Computed values

Sr8Zn4Ta3SbO20F4 [P-1]
functional: r2SCAN+rVV10
unit cell volume (40 atoms): 507.6 Å³

BaPSe3 [P21/c]
functional: MACE-MPA-0+D3(BJ) (machine-learned potential)
unit-cell volume: 573.6 Å³
number of atoms in the cell: 20

CrPt2 [Immm]
functional: SG4
remark: not the ground state; doubtful
cell volume V: 82.19 Å³
number of atoms in the cell: 6

Rb4OBr2 [I4/mmm]
functional: optPBE-vdW
volume of the unit cell (14 atoms): 521.0 Å³
volume per atom: 37.22 Å³

Mg2Ag5Au5 [C2/m]
functional: r2SCAN
unit-cell volume: 416.6 Å³
number of atoms in the cell: 24

GaAl2P3 [I-4m2]
functional: PBEsol
volume of the unit cell: 244.3 Å³
number of atoms in the cell: 12
volume per atom: 20.36 Å³

YRbO2 [R-3m]
functional: LDA
unit-cell volume (hexagonal axes, 12 atoms): 221.6 Å³

K2Hf4Cr2O13 [C2/m]
functional: PBE+U
cell volume V (42 atoms): 602.7 Å³

Sr3ZnTa2O9 [P-3m1]
functional: r2SCAN
unit-cell volume: 194.4 Å³
number of atoms in the cell: 15
volume per atom: 12.96 Å³

KSnF3 [P2_1/m]
functional: LDA
conventional cell volume (10 atoms): 180.2 Å³

Co3PtGe4 [C2/m]
functional: SevenNet-0 (machine-learned potential)
unit-cell volume: 224.7 Å³
number of atoms in the cell: 16
volume per atom: 14.04 Å³

CeP5O14 [P1]
functional: r2SCAN
volume of the conventional unit cell (40 atoms): 549.2 Å³